Calculated properties

RbCu2Sb2 (C2/m)
functional: r²SCAN+rVV10
net magnetic moment μ: 0.00 μB per atom

CdHgSeTe (No. 6), +1.6% [001] uniaxial strain
functional: MACE-MPA-0 (machine-learned potential)
V/N: 33.9 A^3/atom

Co₄Ag₂AlSn (No. 123), 1:1 superlattice
functional: PBEsol+DMFT
maximum dynamically screened moment of a d shell in the paramagnetic state: 0.529 Bohr magnetons
maximum short-time (τ = 0) d-shell moment: 1.470 Bohr magnetons
quasiparticle mass renormalisation: 2.030

CaAl₂Sb (No. 123), lattice fixed to that of CaIn₂Sb
functional: rev-vdW-DF2
near-Fermi-level density of states (DOS, window half-width ≈ 0.2 eV): 0.477 states/eV per atom

PdNbO₄ (No. 7)
functional: r2SCAN
remark: the magnetic order is undecided
maximum local magnetic moment: 0.06 Bohr magnetons
μ_0M_s: 0.01 T
spin polarization ratio at the Fermi energy (absolute value): 25 %
energetic preference for ferromagnetism over the lowest-lying alternative ordering: 1 meV per magnetic atom

FeIr (I41/amd)
functional: r2SCAN
unsigned on-site spin magnetic moment (Fe, w/ SOC): 3.04 Bohr magnetons

NaAgGa2S4 (I-42m)
functional: r2SCAN
min. optical phonon freq. at Γ (imag. as negative): 52.06 cm^-1
relative permittivity εr (electronic contribution, averaged over directions): 5.135
n∞ (orientational average): 2.266

Sr₂Mo₂O₅ (No. 63)
functional: r2SCAN
formation energy per atom: -2.50 eV/atom

ScMgHf₂ (No. 99)
functional: r2SCAN
bulk modulus B: 71 GPa

Ta₃Te₅ (No. 12)
functional: r²SCAN+rVV10
D_calc: 9.53 g/cm³
energy relative to competing phases: 44 meV/atom
cohesive energy per atom: 5.07 eV/atom
DOS at the Fermi level: 0.35 per eV per atom

BaMgO₂ (No. 152)
functional: HSE06
min. optical phonon freq. at Γ (imag. as negative): 81.75 cm^-1

Hf₁₀NiSnSb₄ (No. 97)
functional: r2SCAN
interband ε2 at 3 eV: 11
interband ε2 at 5 eV: 11

Sr14Nb6O29 (P1)
functional: r2SCAN
energy offset between the first and second valence bands: 0.07 eV

Pd3Ge2 (Cmcm)
functional: r2SCAN
DOS(EF): 0.29 per eV per atom

CsYSnCl₆ (No. 149), (112̄0)-oriented surface, 10.8 Å thick film
functional: HSE06
surface electron affinity: 2.31 eV

Y₆AsS₅ (No. 12)
functional: r2SCAN
elastic stiffness C11: 160 GPa
elastic stiffness C12: 52.6 GPa
elastic stiffness C13: 74.0 GPa
elastic stiffness C22: 161 GPa
elastic stiffness C23: 74.4 GPa
elastic stiffness C33: 138 GPa